Computed values

When p-type transport in orthorhombic zirconium tin oxide (ZrSnO₄) (#65) is calculated with r2SCAN + spin-orbit coupling, the thermoelectric power (TEP) at 900 K with doping of 1e+18 per cubic centimetre is 721 μV K⁻¹, the thermoelectric power (TEP) at 900 K with doping of 1e+19 per cubic centimetre is 523 μV K⁻¹, the thermoelectric power (TEP) at 900 K with doping of 1e+20 per cubic centimetre is 327 μV K⁻¹ and the thermoelectric power (TEP) at 900 K with doping of 1e+21 per cubic centimetre is 152 μV K⁻¹. When p-type transport in orthorhombic silver selenide (Ag₂Se) (#62) is calculated with r2SCAN + spin-orbit coupling (remark: The undoped crystal's own electrons and holes change the coefficient by 10 μV/K or more up to 10¹⁹ per cm³ at 300 K, up to 10²⁰ at 600 K and up to 10²⁰ at 900 K, and the second set's often at heavier doping and lower temperature too. Those values hang on the gap, and on giving electrons and holes the same relaxation time. r2SCAN usually makes a gap too narrow. HSE06 gives these bands a gap of 0.28 eV), the thermoelectric power (TEP) at 900 K with doping of 1e+18 per cubic centimetre is 16 μV K⁻¹, the thermoelectric power (TEP) at 900 K with doping of 1e+19 per cubic centimetre is 26 μV K⁻¹, the thermoelectric power (TEP) at 900 K with doping of 1e+20 per cubic centimetre is 112 μV K⁻¹ and the thermoelectric power (TEP) at 900 K with doping of 1e+21 per cubic centimetre is 145 μV K⁻¹. We ran r2SCAN + spin-orbit coupling on free carriers (electrons) in H-phase Ti₂CS (remark: The undoped crystal's own electrons and holes change the coefficient by 10 μV/K or more up to 10²¹ per cm³ at 300 K, up to 10²¹ at 600 K and up to 10²¹ at 900 K, and the second set's often at heavier doping and lower temperature too. Those values hang on the overlap, and on giving electrons and holes the same relaxation time. r2SCAN can close a real gap) and found that its thermoelectric power (TEP) at 900 K with doping of 1e+18 per cubic centimetre is -28 μV K⁻¹, its thermoelectric power (TEP) at 900 K with doping of 1e+19 per cubic centimetre is -28 μV K⁻¹, its thermoelectric power (TEP) at 900 K with doping of 1e+20 per cubic centimetre is -30 μV K⁻¹ and its thermoelectric power (TEP) at 900 K with doping of 1e+21 per cubic centimetre is -39 μV K⁻¹. We ran HSE06 + spin-orbit coupling on free carriers (electrons) in orthorhombic strontium tin selenide (Sr₃SnSe₄) (#25) and found that its thermoelectric power (TEP) at 900 K with doping of 1e+18 per cubic centimetre is -488 μV K⁻¹, its thermoelectric power (TEP) at 900 K with doping of 1e+19 per cubic centimetre is -298 μV K⁻¹ and its thermoelectric power (TEP) at 900 K with doping of 1e+20 per cubic centimetre is -120 μV K⁻¹. We ran HSE06 + spin-orbit coupling on free carriers (electrons) in monoclinic WO₃ (#14) and found that its thermoelectric power (TEP) at 900 K with doping of 1e+18 per cubic centimetre is -647 μV K⁻¹, its thermoelectric power (TEP) at 900 K with doping of 1e+19 per cubic centimetre is -448 μV K⁻¹, its thermoelectric power (TEP) at 900 K with doping of 1e+20 per cubic centimetre is -252 μV K⁻¹ and its thermoelectric power (TEP) at 900 K with doping of 1e+21 per cubic centimetre is -83 μV K⁻¹. We ran HSE06 + spin-orbit coupling on p-type transport in orthorhombic Li₂SnTeO₆ (#34) and found that its thermoelectric power (TEP) at 900 K with doping of 1e+18 per cubic centimetre is 790 μV K⁻¹, its thermoelectric power (TEP) at 900 K with doping of 1e+19 per cubic centimetre is 591 μV K⁻¹, its thermoelectric power (TEP) at 900 K with doping of 1e+20 per cubic centimetre is 393 μV K⁻¹ and its thermoelectric power (TEP) at 900 K with doping of 1e+21 per cubic centimetre is 200 μV K⁻¹. We ran r2SCAN + spin-orbit coupling on electrons in MgCrO4 (Cmcm) and found that its thermoelectric power (TEP) at 900 K with doping of 1e+18 per cubic centimetre is -825 μV K⁻¹, its thermoelectric power (TEP) at 900 K with doping of 1e+19 per cubic centimetre is -626 μV K⁻¹, its thermoelectric power (TEP) at 900 K with doping of 1e+20 per cubic centimetre is -429 μV K⁻¹ and its thermoelectric power (TEP) at 900 K with doping of 1e+21 per cubic centimetre is -236 μV K⁻¹. When holes in BaBiBS4 (C2/m) is calculated with HSE06 + spin-orbit coupling, the thermoelectric power (TEP) at 900 K with doping of 1e+18 per cubic centimetre is 686 μV K⁻¹, the thermoelectric power (TEP) at 900 K with doping of 1e+19 per cubic centimetre is 488 μV K⁻¹, the thermoelectric power (TEP) at 900 K with doping of 1e+20 per cubic centimetre is 294 μV K⁻¹ and the thermoelectric power (TEP) at 900 K with doping of 1e+21 per cubic centimetre is 120 μV K⁻¹. When electrons in AgNO2 (Imm2) is calculated with HSE06 + spin-orbit coupling, the thermoelectric power (TEP) at 900 K with doping of 1e+18 per cubic centimetre is -777 μV K⁻¹, the thermoelectric power (TEP) at 900 K with doping of 1e+19 per cubic centimetre is -579 μV K⁻¹, the thermoelectric power (TEP) at 900 K with doping of 1e+20 per cubic centimetre is -381 μV K⁻¹ and the thermoelectric power (TEP) at 900 K with doping of 1e+21 per cubic centimetre is -187 μV K⁻¹. We ran HSE06 + spin-orbit coupling on free carriers (electrons) in tetragonal rubidium mercury oxide (Rb₂HgO₂) (#139) and found that its thermoelectric power (TEP) at 900 K with doping of 1e+18 per cubic centimetre is -752 μV K⁻¹, its thermoelectric power (TEP) at 900 K with doping of 1e+19 per cubic centimetre is -553 μV K⁻¹, its thermoelectric power (TEP) at 900 K with doping of 1e+20 per cubic centimetre is -355 μV K⁻¹ and its thermoelectric power (TEP) at 900 K with doping of 1e+21 per cubic centimetre is -165 μV K⁻¹. We ran HSE06 + spin-orbit coupling on free carriers (electrons) in triclinic C₆H₁₂MgO₁₄P₂ (#2) and found that its thermoelectric power (TEP) at 900 K with doping of 1e+18 per cubic centimetre is -739 μV K⁻¹, its thermoelectric power (TEP) at 900 K with doping of 1e+19 per cubic centimetre is -541 μV K⁻¹, its thermoelectric power (TEP) at 900 K with doping of 1e+20 per cubic centimetre is -342 μV K⁻¹ and its thermoelectric power (TEP) at 900 K with doping of 1e+21 per cubic centimetre is -136 μV K⁻¹. We ran HSE06 + spin-orbit coupling on free carriers (electrons) in monoclinic GeP and found that its thermoelectric power (TEP) at 900 K with doping of 1e+18 per cubic centimetre is -684 μV K⁻¹, its thermoelectric power (TEP) at 900 K with doping of 1e+19 per cubic centimetre is -512 μV K⁻¹, its thermoelectric power (TEP) at 900 K with doping of 1e+20 per cubic centimetre is -320 μV K⁻¹ and its thermoelectric power (TEP) at 900 K with doping of 1e+21 per cubic centimetre is -154 μV K⁻¹. When free carriers (electrons) in monoclinic Ba(C₂H₂O₄)(C₂O₄)·2H₂O (#15) is calculated with HSE06 + spin-orbit coupling (remark: The electrons are so heavy that they may hop rather than move in bands, which the calculation assumes), the thermoelectric power (TEP) at 900 K with doping of 1e+18 per cubic centimetre is -793 μV K⁻¹, the thermoelectric power (TEP) at 900 K with doping of 1e+19 per cubic centimetre is -595 μV K⁻¹, the thermoelectric power (TEP) at 900 K with doping of 1e+20 per cubic centimetre is -396 μV K⁻¹ and the thermoelectric power (TEP) at 900 K with doping of 1e+21 per cubic centimetre is -190 μV K⁻¹. When electrons in CsIOF4 (Pnma) is calculated with HSE06 + spin-orbit coupling (remark: The electrons are so heavy that they may hop rather than move in bands, which the calculation assumes), the thermoelectric power (TEP) at 900 K with doping of 1e+18 per cubic centimetre is -774 μV K⁻¹, the thermoelectric power (TEP) at 900 K with doping of 1e+19 per cubic centimetre is -576 μV K⁻¹, the thermoelectric power (TEP) at 900 K with doping of 1e+20 per cubic centimetre is -377 μV K⁻¹ and the thermoelectric power (TEP) at 900 K with doping of 1e+21 per cubic centimetre is -173 μV K⁻¹. We ran r2SCAN + spin-orbit coupling on free carriers (electrons) in wurtzite GaSb (#186) (remark: The undoped crystal's own electrons and holes change the coefficient by 10 μV/K or more up to 10¹⁸ per cm³ at 600 K and up to 10¹⁹ at 900 K, and the second set's often at heavier doping and lower temperature too. Those values hang on the gap, and on giving electrons and holes the same relaxation time. r2SCAN usually makes a gap too narrow. HSE06 gives these bands a gap of 0.50 eV) and found that its thermoelectric power (TEP) at 900 K with doping of 1e+18 per cubic centimetre is -186 μV K⁻¹, its thermoelectric power (TEP) at 900 K with doping of 1e+19 per cubic centimetre is -271 μV K⁻¹, its thermoelectric power (TEP) at 900 K with doping of 1e+20 per cubic centimetre is -208 μV K⁻¹ and its thermoelectric power (TEP) at 900 K with doping of 1e+21 per cubic centimetre is -116 μV K⁻¹. We ran r2SCAN + spin-orbit coupling on holes in CuHg2GaTe4 (I-42m) (remark: The undoped crystal's own electrons and holes change the coefficient by 10 μV/K or more up to 10¹⁹ per cm³ at 300 K, up to 10¹⁹ at 600 K and up to 10²⁰ at 900 K, and the second set's often at heavier doping and lower temperature too. Those values, of which some even have their sign reversed, hang on the gap, and on giving electrons and holes the same relaxation time. r2SCAN usually makes a gap too narrow) and found that its thermoelectric power (TEP) at 900 K with doping of 1e+18 per cubic centimetre is -57 μV K⁻¹, its thermoelectric power (TEP) at 900 K with doping of 1e+19 per cubic centimetre is 25 μV K⁻¹, its thermoelectric power (TEP) at 900 K with doping of 1e+20 per cubic centimetre is 196 μV K⁻¹ and its thermoelectric power (TEP) at 900 K with doping of 1e+21 per cubic centimetre is 88 μV K⁻¹. We ran HSE06 + spin-orbit coupling on holes in Sr3V2O8 (R-3m) and found that its thermoelectric power (TEP) at 900 K with doping of 1e+18 per cubic centimetre is 844 μV K⁻¹, its thermoelectric power (TEP) at 900 K with doping of 1e+19 per cubic centimetre is 645 μV K⁻¹, its thermoelectric power (TEP) at 900 K with doping of 1e+20 per cubic centimetre is 447 μV K⁻¹ and its thermoelectric power (TEP) at 900 K with doping of 1e+21 per cubic centimetre is 248 μV K⁻¹. When electrons in Ag2ZnGeS4 (Pmn21) is calculated with HSE06 + spin-orbit coupling, the thermoelectric power (TEP) at 900 K with doping of 1e+18 per cubic centimetre is -442 μV K⁻¹, the thermoelectric power (TEP) at 900 K with doping of 1e+19 per cubic centimetre is -250 μV K⁻¹ and the thermoelectric power (TEP) at 900 K with doping of 1e+20 per cubic centimetre is -98 μV K⁻¹. We ran HSE06 + spin-orbit coupling on holes in Sr6BiAl(BO3)6 (R-3) and found that its thermoelectric power (TEP) at 900 K with doping of 1e+18 per cubic centimetre is 735 μV K⁻¹, its thermoelectric power (TEP) at 900 K with doping of 1e+19 per cubic centimetre is 536 μV K⁻¹, its thermoelectric power (TEP) at 900 K with doping of 1e+20 per cubic centimetre is 337 μV K⁻¹ and its thermoelectric power (TEP) at 900 K with doping of 1e+21 per cubic centimetre is 124 μV K⁻¹. We ran r2SCAN + spin-orbit coupling on p-type transport in tetragonal barium zirconium titanium oxide (Ba₄Zr₃TiO₁₂) (#107) and found that its thermoelectric power (TEP) at 900 K with doping of 1e+18 per cubic centimetre is 841 μV K⁻¹, its thermoelectric power (TEP) at 900 K with doping of 1e+19 per cubic centimetre is 643 μV K⁻¹, its thermoelectric power (TEP) at 900 K with doping of 1e+20 per cubic centimetre is 444 μV K⁻¹ and its thermoelectric power (TEP) at 900 K with doping of 1e+21 per cubic centimetre is 246 μV K⁻¹. We ran r2SCAN + spin-orbit coupling on p-type transport in monoclinic Cu₂ZrSe₂S (#12) (remark: The undoped crystal's own electrons and holes change the coefficient by 10 μV/K or more up to 10¹⁸ per cm³ at 600 K and up to 10¹⁹ at 900 K, and the second set's often at heavier doping and lower temperature too. Those values hang on the gap, and on giving electrons and holes the same relaxation time. r2SCAN usually makes a gap too narrow) and found that its thermoelectric power (TEP) at 900 K with doping of 1e+19 per cubic centimetre is 336 μV K⁻¹, its thermoelectric power (TEP) at 900 K with doping of 1e+20 per cubic centimetre is 320 μV K⁻¹ and its thermoelectric power (TEP) at 900 K with doping of 1e+21 per cubic centimetre is 155 μV K⁻¹. We ran HSE06 + spin-orbit coupling on p-type transport in tetragonal BiOS (#139) and found that its thermoelectric power (TEP) at 900 K with doping of 1e+18 per cubic centimetre is 375 μV K⁻¹, its thermoelectric power (TEP) at 900 K with doping of 1e+19 per cubic centimetre is 563 μV K⁻¹, its thermoelectric power (TEP) at 900 K with doping of 1e+20 per cubic centimetre is 372 μV K⁻¹ and its thermoelectric power (TEP) at 900 K with doping of 1e+21 per cubic centimetre is 176 μV K⁻¹. When free carriers (electrons) in rhombohedral Sb₂Se₂S (#160) is calculated with r2SCAN + spin-orbit coupling (remark: The undoped crystal's own electrons and holes change the coefficient by 10 μV/K or more up to 10¹⁸ per cm³ at 600 K and up to 10¹⁹ at 900 K, and the second set's often at heavier doping and lower temperature too. Those values hang on the gap, and on giving electrons and holes the same relaxation time. r2SCAN usually makes a gap too narrow. HSE06 gives these bands a gap of 0.55 eV), the thermoelectric power (TEP) at 900 K with doping of 1e+18 per cubic centimetre is -29 μV K⁻¹, the thermoelectric power (TEP) at 900 K with doping of 1e+19 per cubic centimetre is -201 μV K⁻¹, the thermoelectric power (TEP) at 900 K with doping of 1e+20 per cubic centimetre is -173 μV K⁻¹ and the thermoelectric power (TEP) at 900 K with doping of 1e+21 per cubic centimetre is -112 μV K⁻¹. We ran r2SCAN + spin-orbit coupling on electrons in SrPS4 (P-1) and found that its thermoelectric power (TEP) at 900 K with doping of 1e+18 per cubic centimetre is -759 μV K⁻¹, its thermoelectric power (TEP) at 900 K with doping of 1e+19 per cubic centimetre is -560 μV K⁻¹, its thermoelectric power (TEP) at 900 K with doping of 1e+20 per cubic centimetre is -362 μV K⁻¹ and its thermoelectric power (TEP) at 900 K with doping of 1e+21 per cubic centimetre is -157 μV K⁻¹. We ran r2SCAN + spin-orbit coupling on p-type transport in rhombohedral magnesium aluminum sulfide (MgAl₂S₄) (#166) and found that its thermoelectric power (TEP) at 900 K with doping of 1e+18 per cubic centimetre is 762 μV K⁻¹, its thermoelectric power (TEP) at 900 K with doping of 1e+19 per cubic centimetre is 564 μV K⁻¹, its thermoelectric power (TEP) at 900 K with doping of 1e+20 per cubic centimetre is 366 μV K⁻¹ and its thermoelectric power (TEP) at 900 K with doping of 1e+21 per cubic centimetre is 169 μV K⁻¹. We ran r2SCAN + spin-orbit coupling on p-type transport in monoclinic Na(CH₄ON₂)Cl·H₂O (#5) (remark: The holes are so heavy that they may hop rather than move in bands, which the calculation assumes) and found that its thermoelectric power (TEP) at 900 K with doping of 1e+18 per cubic centimetre is 817 μV K⁻¹, its thermoelectric power (TEP) at 900 K with doping of 1e+19 per cubic centimetre is 619 μV K⁻¹, its thermoelectric power (TEP) at 900 K with doping of 1e+20 per cubic centimetre is 420 μV K⁻¹ and its thermoelectric power (TEP) at 900 K with doping of 1e+21 per cubic centimetre is 219 μV K⁻¹. When free carriers (electrons) in cubic Mg₂Ge is calculated with r2SCAN + spin-orbit coupling (remark: The undoped crystal's own electrons and holes change the coefficient by 10 μV/K or more up to 10¹⁹ per cm³ at 600 K and up to 10¹⁹ at 900 K, and the second set's often at heavier doping and lower temperature too. Those values hang on the gap, and on giving electrons and holes the same relaxation time. r2SCAN usually makes a gap too narrow. HSE06 gives these bands a gap of 0.44 eV), the thermoelectric power (TEP) at 900 K with doping of 1e+18 per cubic centimetre is -60 μV K⁻¹, the thermoelectric power (TEP) at 900 K with doping of 1e+19 per cubic centimetre is -186 μV K⁻¹, the thermoelectric power (TEP) at 900 K with doping of 1e+20 per cubic centimetre is -204 μV K⁻¹ and the thermoelectric power (TEP) at 900 K with doping of 1e+21 per cubic centimetre is -92 μV K⁻¹. We ran HSE06 + spin-orbit coupling on p-type transport in monoclinic MgAlO(PO₄) (#14) (remark: The holes are so heavy that they may hop rather than move in bands, which the calculation assumes) and found that its thermoelectric power (TEP) at 900 K with doping of 1e+18 per cubic centimetre is 830 μV K⁻¹, its thermoelectric power (TEP) at 900 K with doping of 1e+19 per cubic centimetre is 632 μV K⁻¹, its thermoelectric power (TEP) at 900 K with doping of 1e+20 per cubic centimetre is 433 μV K⁻¹ and its thermoelectric power (TEP) at 900 K with doping of 1e+21 per cubic centimetre is 236 μV K⁻¹. We ran HSE06 + spin-orbit coupling on free carriers (electrons) in CrVO4-type InPO₄ (#63) and found that its thermoelectric power (TEP) at 900 K with doping of 1e+18 per cubic centimetre is -513 μV K⁻¹, its thermoelectric power (TEP) at 900 K with doping of 1e+19 per cubic centimetre is -317 μV K⁻¹ and its thermoelectric power (TEP) at 900 K with doping of 1e+20 per cubic centimetre is -139 μV K⁻¹. When holes in Ag2CO3 (P21/m) is calculated with HSE06 + spin-orbit coupling, the thermoelectric power (TEP) at 900 K with doping of 1e+18 per cubic centimetre is 752 μV K⁻¹, the thermoelectric power (TEP) at 900 K with doping of 1e+19 per cubic centimetre is 554 μV K⁻¹, the thermoelectric power (TEP) at 900 K with doping of 1e+20 per cubic centimetre is 356 μV K⁻¹ and the thermoelectric power (TEP) at 900 K with doping of 1e+21 per cubic centimetre is 163 μV K⁻¹. We ran HSE06 + spin-orbit coupling on p-type transport in rhombohedral Sr₆YGa(BO₃)₆ (#148) (remark: The holes are so heavy that they may hop rather than move in bands, which the calculation assumes) and found that its thermoelectric power (TEP) at 900 K with doping of 1e+18 per cubic centimetre is 874 μV K⁻¹, its thermoelectric power (TEP) at 900 K with doping of 1e+19 per cubic centimetre is 675 μV K⁻¹, its thermoelectric power (TEP) at 900 K with doping of 1e+20 per cubic centimetre is 477 μV K⁻¹ and its thermoelectric power (TEP) at 900 K with doping of 1e+21 per cubic centimetre is 277 μV K⁻¹. When holes in YNbN2 (P63/mmc) is calculated with r2SCAN + spin-orbit coupling (remark: The undoped crystal's own electrons and holes change the coefficient by 10 μV/K or more up to 10¹⁸ per cm³ at 300 K, up to 10¹⁹ at 600 K and up to 10²⁰ at 900 K, and the second set's often at heavier doping and lower temperature too. Those values hang on the gap, and on giving electrons and holes the same relaxation time. r2SCAN usually makes a gap too narrow. HSE06 gives these bands a gap of 0.35 eV), the thermoelectric power (TEP) at 900 K with doping of 1e+19 per cubic centimetre is 30 μV K⁻¹ and the thermoelectric power (TEP) at 900 K with doping of 1e+20 per cubic centimetre is 97 μV K⁻¹.